compound, space group, theory, unit cell volume (Z = 1) [Å³]
V2Pt3S5Se5, P3m1, r²SCAN+D3(BJ), 295.7